- C6H20N2O9Pt (P-1): r²SCAN+rVV10 mean Bader effective charge Q<sub>B</sub> of N -1.10 e, mean Bader effective charge Q<sub>B</sub> of H 0.40 e, mean Bader effective charge Q<sub>B</sub> of Pt 1.59 e, mean Bader effective charge Q<sub>B</sub> of C 0.56 e, mean Bader effective charge Q<sub>B</sub> of O -1.20 e
- pyrochlore ytterbium pyrogermanate: r2SCAN mean Bader effective charge Q<sub>B</sub> of Yb 2.16 e, mean Bader effective charge Q<sub>B</sub> of Ge 2.56 e, mean Bader effective charge Q<sub>B</sub> of O -1.35 e
- Sc3Zr13 (Amm2): r2SCAN mean Bader effective charge Q<sub>B</sub> of Sc 1.11 e, mean Bader effective charge Q<sub>B</sub> of Zr -0.26 e
- Ga1 I6 K5 (C2/m): r²SCAN+rVV10 mean Bader effective charge Q<sub>B</sub> of K 0.82 e, mean Bader effective charge Q<sub>B</sub> of Ga 0.59 e, mean Bader effective charge Q<sub>B</sub> of I -0.78 e
- La3 Sn4 Zn4 (C2/m): r2SCAN mean Bader effective charge Q<sub>B</sub> of La 1.44 e, mean Bader effective charge Q<sub>B</sub> of Zn -0.29 e, mean Bader effective charge Q<sub>B</sub> of Sn -0.79 e
- Am1 K1 Na1 O5 Ta1 (P4/nmm): r2SCAN mean Bader effective charge Q<sub>B</sub> of K 0.85 e, mean Bader effective charge Q<sub>B</sub> of Na 0.87 e, mean Bader effective charge Q<sub>B</sub> of Am 2.11 e, mean Bader effective charge Q<sub>B</sub> of Ta 2.82 e, mean Bader effective charge Q<sub>B</sub> of O -1.33 e
- Ag2 As2 K1 Rb3 (Pm): r²SCAN+rVV10 mean Bader effective charge Q<sub>B</sub> of Rb 0.72 e, mean Bader effective charge Q<sub>B</sub> of K 0.75 e, mean Bader effective charge Q<sub>B</sub> of Ag -0.25 e, mean Bader effective charge Q<sub>B</sub> of As -1.21 e
- FrY(CO3)2 (C2/c): r2SCAN mean Bader effective charge Q<sub>B</sub> of Fr 0.92 e, mean Bader effective charge Q<sub>B</sub> of Y 2.37 e, mean Bader effective charge Q<sub>B</sub> of C 2.35 e, mean Bader effective charge Q<sub>B</sub> of O -1.33 e
- Cl7 Cs2 Mn2 Rb1 (I4/mmm): r²SCAN+U+rVV10 mean Bader effective charge Q<sub>B</sub> of Cs 0.86 e, mean Bader effective charge Q<sub>B</sub> of Rb 0.88 e, mean Bader effective charge Q<sub>B</sub> of Mn 1.46 e, mean Bader effective charge Q<sub>B</sub> of Cl -0.79 e
- Mo4 Rh5 Zn1 (P4/mmm): r2SCAN mean Bader effective charge Q<sub>B</sub> of Mo 0.72 e, mean Bader effective charge Q<sub>B</sub> of Rh -0.64 e, mean Bader effective charge Q<sub>B</sub> of Zn 0.36 e
- Cu1 La2 Ni3 (Fmmm): r2SCAN mean Bader effective charge Q<sub>B</sub> of La 1.43 e, mean Bader effective charge Q<sub>B</sub> of Ni -0.75 e, mean Bader effective charge Q<sub>B</sub> of Cu -0.62 e
- Ga2 Nd1 Ni1 (Cmmm): r2SCAN mean Bader effective charge Q<sub>B</sub> of Nd 1.52 e, mean Bader effective charge Q<sub>B</sub> of Ni -0.68 e, mean Bader effective charge Q<sub>B</sub> of Ga -0.42 e